MgCu2SiSe3Te (Cm) by DFT (r2SCAN) => unit-cell volume 372.8 Å³, number of formula units Z 2
Ag2SiF6 (Fm-3m) by vdW-DF-cx => unit-cell volume 452.5 Å³, number of atoms in the cell 36